Calculated properties

* ordered W0.5Mo0.5S2, nanosheet, in-plane uniaxial ε = +1%, ⊥ shortest lattice translation: r2SCAN harmonic mean of the directional hole effective masses 2.322 mₑ, energy relative to the unstrained structure 1.196 meV per atom, uniaxial stress (tension positive) 1.369 N/m
* BaTlCsTe3 [Cmcm]: r2SCAN ΔHf -1.15 eV/atom
* CdAuSn [P63/mmc]: PBEsol lowest optical-branch frequency at the BZ center (negative for an imaginary mode) 26.49 1/cm
* WSi [Pm-3m]: PBEsol ΔHf 0.05 eV/atom
* MgS3 [Fdd2]: r2SCAN (remark: without LO-TO splitting) top zone-centre optical mode 455 1/cm
* NiTaSi [P-62m]: r2SCAN net magnetization 0.00 Bohr magnetons per atom
* InP, +1.5% (001) biaxial strain, out-of-plane dimension fixed: PBEsol average nearest-neighbor distance 2.571 Å, shortest In–X distance (X in the first shell) 2.571 Å, longest In–neighbour distance in the first coordination sphere 2.571 Å
* KAlSi3O8 [P-1]: r²SCAN0 calculated smallest direct gap 8.07 eV, mass per unit volume 2.58 g/cm³, formation energy with respect to competing phases -18 meV per atom [lab value: density 2.57 g/cm³ (triclinic (amazonstone))]